Computed values

Compound & Space group & System & Method & Remark & Result \\
\hline
(10-11) manganese(II) ferrocyanide surface & P-31m & terminated by a half layer of N, with C, a half layer of N and MnC beneath & r2SCAN meta-GGA & - & site-projected magnetic moment of the outermost Mn atoms 3.92 μ_B \\
Na3Fe(CO3)(PO4) & P21/m & (001) surface, ending in NaO over C and O & r²SCAN+U & - & site-projected magnetic moment of the outermost Fe atoms 3.45 μ_B \\
Ba2GdCl7 & P21/c & (010) surface, ending in Cl over Ba & r²SCAN+rVV10 & - & site-projected magnetic moment of the outermost Gd atoms 6.95 μ_B \\
(102) PbYb$_{2}$S$_{4}$ surface & Pnma & Pb$_{2}$S-terminated, with S beneath & r²SCAN+rVV10 & - & site-projected magnetic moment of the outermost Yb atoms 0.65 μ_B \\
MnRhSi & Pnma & (100) surface, ending in Mn over Rh & r2SCAN meta-GGA & - & site-projected magnetic moment of the outermost Mn atoms 3.98 μ_B \\
(10-10) EuCdSn surface & P6$_{3}$mc & terminated by a half layer of Eu, with CdSn beneath & r2SCAN meta-GGA & - & site-projected magnetic moment of the outermost Eu atoms 6.93 μ_B \\
(110) FeSnRuO$_{6}$ surface & P4$_{2}$nm & terminated by O (out of 3 O), with 2 O (out of 3 O) and Fe$_{2}$Sn$_{2}$Ru$_{2}$O$_{6}$ beneath & r2SCAN meta-GGA & - & site-projected magnetic moment of the outermost Fe atoms 3.70 μ_B \\
(111) Heusler Co$_{2}$FeGa surface & - & terminated by a half layer of Ga, with Co beneath & r2SCAN meta-GGA & - & site-projected magnetic moment of the outermost Co atoms 1.75 μ_B; site-projected magnetic moment of the outermost Fe atoms 2.93 μ_B \\
(11-1) HfVF$_{6}$ surface & C2/m & terminated by a half layer of F, with F, HfVF$_{2}$, F, 2 F and F beneath & r²SCAN+U & - & site-projected magnetic moment of the outermost V atoms 2.24 μ_B \\
CeAu4Zn2 (211) & I4/mmm & Au-terminated, with Zn beneath & r2SCAN meta-GGA & - & site-projected magnetic moment of the outermost Ce atoms 1.06 μ_B \\
Fe3N2 & Pbcm & (010) surface, ending in Fe over Fe2N, 2 N and Fe2N & r2SCAN meta-GGA & - & site-projected magnetic moment of the outermost Fe atoms 2.29 μ_B \\
(2-21) CuNi$_{9}$O$_{10}$ surface & P-1 & CuNi$_{9}$O$_{10}$-terminated, with CuNi$_{9}$O$_{10}$ beneath & r²SCAN+U & - & site-projected magnetic moment of the outermost Ni atoms 1.64 μ_B; site-projected magnetic moment of the outermost Cu atoms 0.62 μ_B \\
Mn3Fe2Si3 & P63/mcm & (10-11) surface, ending in Mn over FeSi & r2SCAN meta-GGA & - & site-projected magnetic moment of the outermost Mn atoms 3.83 μ_B; site-projected magnetic moment of the outermost Fe atoms 2.48 μ_B \\
(100) Ni$_{5}$O$_{8}$ surface & C2/m & Ni-terminated, with 4 O beneath & r²SCAN+U & - & site-projected magnetic moment of the outermost Ni atoms 1.51 μ_B \\
(110) low-temperature 4H-strontium manganite surface & - & Sr-terminated, with O beneath & r²SCAN+U & - & site-projected magnetic moment of the outermost Mn atoms 2.44 μ_B \\
(001) Mg$_{5}$CrRh$_{6}$ surface & Immm & Mg$_{2}$Rh$_{2}$-terminated, with MgCrRh$_{2}$ beneath & r2SCAN meta-GGA & - & site-projected magnetic moment of the outermost Cr atoms 2.45 μ_B \\
(100) FeCuSb surface & P4/nmm & FeCuSb-terminated, with FeCuSb beneath & r2SCAN meta-GGA & - & site-projected magnetic moment of the outermost Fe atoms 2.96 μ_B \\
(110) CuMnTeO$_{6}$ surface & P4$_{2}$nm & terminated by 3 O, with Cu$_{2}$Mn$_{2}$Te$_{2}$O$_{6}$ beneath & r2SCAN meta-GGA & - & site-projected magnetic moment of the outermost Cu atoms 0.78 μ_B \\
(010) Mn$_{5}$Ir surface & Cmmm & terminated by 2 Mn, with MnIr beneath & r2SCAN meta-GGA & - & site-projected magnetic moment of the outermost Mn atoms 4.04 μ_B \\
(110) ordered inverse spinel manganese orthotitanate surface & - & terminated by a half layer of Mn, with O beneath & r²SCAN+U & - & site-projected magnetic moment of the outermost Mn atoms 3.93 μ_B \\
(0001) Ba$_{3}$NiRu$_{2}$O$_{9}$ surface & P6$_{3}$/mmc & terminated by a half layer of Ni, with BaO$_{3}$ beneath & r²SCAN+U & - & site-projected magnetic moment of the outermost Ni atoms 1.49 μ_B; site-projected magnetic moment of the outermost Ru atoms 1.29 μ_B \\
(001) Gd$_{2}$HfO$_{5}$ surface & Cmcm & Gd-terminated, with O beneath & r2SCAN meta-GGA & - & site-projected magnetic moment of the outermost Gd atoms 6.75 μ_B \\
(010) BaMn$_{3}$(PO$_{4}$)$_{3}$ surface & Imma & terminated by a half layer of O, with a half layer of BaPO$_{2}$, a half layer of O and MnO$_{2}$ beneath & r2SCAN meta-GGA & - & site-projected magnetic moment of the outermost Mn atoms 3.89 μ_B \\
LaFe2Ge2 & I4/mmm & (101) surface, ending in Ge over Fe & r2SCAN meta-GGA & - & site-projected magnetic moment of the outermost Fe atoms 2.51 μ_B \\
La3IrO7 & Cmcm & (101) surface, ending in half a plane of O over O and O & r2SCAN meta-GGA & - & site-projected magnetic moment of the outermost Ir atoms 1.07 μ_B \\
(010) BaMnFeF$_{7}$ surface & P2$_{1}$/c & F-terminated, with F and Mn beneath & r²SCAN+U & - & site-projected magnetic moment of the outermost Mn atoms 4.02 μ_B; site-projected magnetic moment of the outermost Fe atoms 3.99 μ_B \\
(10-11) NiAs-type chromium antimonide surface & - & terminated by a half layer of Cr, with Sb beneath & r2SCAN meta-GGA & - & site-projected magnetic moment of the outermost Cr atoms 3.76 μ_B \\
(110) Ti$_{2}$MnFe surface & Fm-3m & Ti$_{2}$MnFe-terminated, with Ti$_{2}$MnFe beneath & r2SCAN meta-GGA & - & site-projected magnetic moment of the outermost Ti atoms 1.18 μ_B; site-projected magnetic moment of the outermost Mn atoms 3.48 μ_B; site-projected magnetic moment of the outermost Fe atoms 2.51 μ_B \\
(10-10) NiSnTeO$_{6}$ surface & P-31c & terminated by NiO$_{2}$ (out of NiTeO$_{4}$), with TeO$_{2}$ (out of NiTeO$_{4}$) and Sn$_{2}$O$_{4}$ beneath & r²SCAN+U & - & site-projected magnetic moment of the outermost Ni atoms 1.59 μ_B \\
(001) PuSbTe surface & P4/nmm & Te-terminated, with Pu beneath & r²SCAN+rVV10 & - & site-projected magnetic moment of the outermost Pu atoms 5.01 μ_B \\
(110) Mn$_{2}$FeSi surface & F-43m & Mn$_{2}$FeSi-terminated, with Mn$_{2}$FeSi beneath & r2SCAN meta-GGA & - & site-projected magnetic moment of the outermost Mn atoms 3.50 μ_B; site-projected magnetic moment of the outermost Fe atoms 1.90 μ_B \\
(100) NaDyNiWO$_{6}$ surface & P2$_{1}$ & O-terminated, with O, O and Dy beneath & r²SCAN+U & 4f moments left out & site-projected magnetic moment of the outermost Ni atoms 1.60 μ_B \\